Calculated properties

formula  space group  functional  vibrational contribution to the entropy at 50 K [J/(mol K)]  vibrational contribution to the entropy at 100 K [J/(mol K)]  vibrational contribution to the entropy at 200 K [J/(mol K)]  vibrational contribution to the entropy at 298 K [J/(mol K)]  vibrational contribution to the entropy at 600 K [J/(mol K)]  vibrational contribution to the entropy at 1000 K [J/(mol K)]
BaNd2Sc2O7  P4_2/mnm, #136  DFT (r2SCAN)  19  71  180  270  457  605
half-Heusler ScPdBi  F-43m, #216  DFT (r2SCAN)  14.4  42.6  85.5  113.7  164.7  202.8
Rb2Cd(CO3)2  R-3m  DFT (r2SCAN)  34  98  197  268  417  543
Mg14CoMnO16  P4/mmm  r2SCAN+U  6  51  253  464  941  1328
melilite-type Gd2Be2GeO7  -  DFT (r2SCAN)  12  47  127  200  368  510
SrCa3Cu2O6  Cm  DFT (r2SCAN)  11  56  168  260  450  598
Th2N2S  P-3m1, #164  DFT (r2SCAN)  11.5  39.0  90.0  129.0  208.5  270.5
AuSbO3  C2/m, #12  DFT (r2SCAN)  16.0  39.5  81.0  115.0  189.5  250.5